Calculated properties

We ran DFT (r2SCAN) on HfIn2 (space group Cmmm) and found that its Vzz at the Hf nucleus is 7.82 ×10²¹ V/m², its electric field gradient asymmetry η at the hafnium nucleus is 0.73, its modulus of the hafnium nuclear quadrupole coupling e²Qq/h is 638 MHz and its highest-frequency Hf NQR line is 129 MHz.

We ran DFT (r2SCAN) on Ti2AlN (space group R3m) and found that its Vzz at the Al nucleus is -3.88 ×10²¹ V/m², its electric field gradient asymmetry η at the aluminum nucleus is 0.00, its modulus of the aluminum nuclear quadrupole coupling e²Qq/h is 13.7 MHz, its highest-frequency Al NQR line is 4.12 MHz, its Vzz at the N nucleus is 0.35 ×10²¹ V/m² and its electric field gradient asymmetry η at the nitrogen nucleus is 0.00.

We ran DFT (r2SCAN) on TaRh5Ga4 (space group P4/mmm) and found that its Vzz at the Ta nucleus is 2.40 ×10²¹ V/m², its electric field gradient asymmetry η at the tantalum nucleus is 0.00, its modulus of the tantalum nuclear quadrupole coupling e²Qq/h is 184 MHz and its highest-frequency Ta NQR line is 39.3 MHz.

We ran r²SCAN+rVV10 on Ca3Ga2Bi4 (space group C2/c) and found that its Vzz at the Ga nucleus is 2.84 ×10²¹ V/m², its electric field gradient asymmetry η at the gallium nucleus is 0.49, its modulus of the gallium nuclear quadrupole coupling e²Qq/h is 11.7 MHz and its highest-frequency Ga NQR line is 6.10 MHz.

When Ba2Sr2Bi2S (space group I4/mmm) is calculated with r²SCAN+rVV10, the Vzz at the Ba nucleus is -9.26 ×10²¹ V/m², the electric field gradient asymmetry η at the barium nucleus is 0.00, the modulus of the barium nuclear quadrupole coupling e²Qq/h is 52.9 MHz, the highest-frequency Ba NQR line is 26.4 MHz, the Vzz at the Sr nucleus is -11.4 ×10²¹ V/m² and the electric field gradient asymmetry η at the strontium nucleus is 0.14.

We ran DFT (r2SCAN) on HfCu2Zn3 (space group P63/mmc) and found that its Vzz at the Hf nucleus is -12.1 ×10²¹ V/m², its electric field gradient asymmetry η at the hafnium nucleus is 0.00, its modulus of the hafnium nuclear quadrupole coupling e²Qq/h is 984 MHz, its highest-frequency Hf NQR line is 211 MHz, its Vzz at the Cu nucleus is -0.49 ×10²¹ V/m² and its electric field gradient asymmetry η at the copper nucleus is 0.00.

When CaZn2(O2)(PO4)2 (space group C2/c) is calculated with DFT (r2SCAN), the Vzz at the Ca nucleus is 3.10 ×10²¹ V/m², the electric field gradient asymmetry η at the calcium nucleus is 0.81, the modulus of the calcium nuclear quadrupole coupling e²Qq/h is 3.06 MHz, the highest-frequency Ca NQR line is 0.610 MHz, the Vzz at the Zn nucleus is -3.31 ×10²¹ V/m² and the electric field gradient asymmetry η at the zinc nucleus is 0.60.

When LaNiRhAl2 (space group P4/nmm) is calculated with DFT (r2SCAN), the Vzz at the La nucleus is -1.59 ×10²¹ V/m², the electric field gradient asymmetry η at the lanthanum nucleus is 0.00, the modulus of the lanthanum nuclear quadrupole coupling e²Qq/h is 7.92 MHz, the highest-frequency La NQR line is 1.70 MHz, the Vzz at the Ni nucleus is -1.04 ×10²¹ V/m² and the electric field gradient asymmetry η at the nickel nucleus is 0.00.

We ran r²SCAN+rVV10 on CdZnMnTe3 (space group Imm2) and found that its Vzz at the Mn nucleus is -0.27 ×10²¹ V/m², its electric field gradient asymmetry η at the manganese nucleus is 0.77, its modulus of the manganese nuclear quadrupole coupling e²Qq/h is 2.12 MHz and its highest-frequency Mn NQR line is 0.583 MHz.

When Ca(NH3)2Br2 (space group C2/m) is calculated with r²SCAN+rVV10, the Vzz at the Ca nucleus is -4.52 ×10²¹ V/m², the electric field gradient asymmetry η at the calcium nucleus is 0.18, the modulus of the calcium nuclear quadrupole coupling e²Qq/h is 4.46 MHz, the highest-frequency Ca NQR line is 0.952 MHz, the Vzz at the N nucleus is -7.01 ×10²¹ V/m² and the electric field gradient asymmetry η at the nitrogen nucleus is 0.04.

When Ca2Pd4InAs3 (space group P-4m2) is calculated with DFT (r2SCAN), the Vzz at the Ca nucleus is -0.87 ×10²¹ V/m², the electric field gradient asymmetry η at the calcium nucleus is 0.86, the modulus of the calcium nuclear quadrupole coupling e²Qq/h is 0.861 MHz, the highest-frequency Ca NQR line is 0.170 MHz, the Vzz at the In nucleus is -10.9 ×10²¹ V/m² and the electric field gradient asymmetry η at the indium nucleus is 0.00.

When C34H31NO2 (space group P1) is calculated with r²SCAN+rVV10, the Vzz at the N nucleus is -8.56 ×10²¹ V/m², the electric field gradient asymmetry η at the nitrogen nucleus is 0.10, the modulus of the nitrogen nuclear quadrupole coupling e²Qq/h is 4.23 MHz and the highest-frequency N NQR line is 3.28 MHz.

When TlHg2MnCl8 (space group P-1) is calculated with r²SCAN+U+rVV10, the Vzz at the Tl nucleus is -7.86 ×10²¹ V/m² and the electric field gradient asymmetry η at the thallium nucleus is 0.53.

When LaY2Mg3Rh2Pt (space group Amm2) is calculated with DFT (r2SCAN), the Vzz at the Rh nucleus is -7.45 ×10²¹ V/m² and the electric field gradient asymmetry η at the rhodium nucleus is 0.88.

When Y4IrPd2 (space group R-3m) is calculated with DFT (r2SCAN), the Vzz at the Pd nucleus is -4.06 ×10²¹ V/m², the electric field gradient asymmetry η at the palladium nucleus is 0.00, the modulus of the palladium nuclear quadrupole coupling e²Qq/h is 64.8 MHz and the highest-frequency Pd NQR line is 19.4 MHz.

We ran DFT (r2SCAN) on RhSb2O6 (space group P42/mnm) and found that its Vzz at the Rh nucleus is -10.3 ×10²¹ V/m², its electric field gradient asymmetry η at the rhodium nucleus is 0.74, its Vzz at the Sb nucleus is -6.75 ×10²¹ V/m², its electric field gradient asymmetry η at the antimony nucleus is 0.38, its modulus of the antimony nuclear quadrupole coupling e²Qq/h is 88.7 MHz and its highest-frequency Sb NQR line is 25.9 MHz.

We ran DFT (r2SCAN) on La5Au2C2 (space group Pbam) and found that its Vzz at the C nucleus is -2.96 ×10²¹ V/m² and its electric field gradient asymmetry η at the carbon nucleus is 0.46.

When Ba5Si2Te (space group I4/mcm) is calculated with DFT (r2SCAN), the Vzz at the Si nucleus is 3.80 ×10²¹ V/m², the electric field gradient asymmetry η at the silicon nucleus is 0.33, the Vzz at the Te nucleus is 8.90 ×10²¹ V/m² and the electric field gradient asymmetry η at the tellurium nucleus is 0.00.

We ran DFT (r2SCAN) on CaFeSn3 (space group I4mm) and found that its Vzz at the Ca nucleus is 0.22 ×10²¹ V/m², its electric field gradient asymmetry η at the calcium nucleus is 0.00, its modulus of the calcium nuclear quadrupole coupling e²Qq/h is 0.221 MHz, its highest-frequency Ca NQR line is 0.047 MHz, its Vzz at the Fe nucleus is 1.73 ×10²¹ V/m² and its electric field gradient asymmetry η at the iron nucleus is 0.00.

We ran DFT (r2SCAN) on YSc3Zr2 (space group Cmcm) and found that its Vzz at the Y nucleus is -7.96 ×10²¹ V/m² and its electric field gradient asymmetry η at the yttrium nucleus is 0.78.

When Mg3Ru (space group Pmmn) is calculated with DFT (r2SCAN), the Vzz at the Ru nucleus is -4.33 ×10²¹ V/m², the electric field gradient asymmetry η at the ruthenium nucleus is 0.32, the modulus of the ruthenium nuclear quadrupole coupling e²Qq/h is 48.1 MHz and the highest-frequency Ru NQR line is 14.2 MHz.

We ran DFT (r2SCAN) on YNi4Al (space group F-43m) and found that its Vzz at the Y nucleus is 0.00 ×10²¹ V/m², its Vzz at the Ni nucleus is -3.72 ×10²¹ V/m², its electric field gradient asymmetry η at the nickel nucleus is 0.00, its modulus of the nickel nuclear quadrupole coupling e²Qq/h is 14.6 MHz, its highest-frequency Ni NQR line is 7.28 MHz and its Vzz at the Al nucleus is 0.00 ×10²¹ V/m².

When Ag6InGa (space group R-3) is calculated with DFT (r2SCAN), the Vzz at the Ag nucleus is 3.48 ×10²¹ V/m², the electric field gradient asymmetry η at the silver nucleus is 0.67, the Vzz at the In nucleus is 11.0 ×10²¹ V/m², the electric field gradient asymmetry η at the indium nucleus is 0.01, the modulus of the indium nuclear quadrupole coupling e²Qq/h is 206 MHz and the highest-frequency In NQR line is 34.3 MHz.

We ran DFT (r2SCAN) on Au4InP10 (space group R3m) and found that its Vzz at the In nucleus is -8.87 ×10²¹ V/m², its electric field gradient asymmetry η at the indium nucleus is 0.00, its modulus of the indium nuclear quadrupole coupling e²Qq/h is 166 MHz and its highest-frequency In NQR line is 27.6 MHz.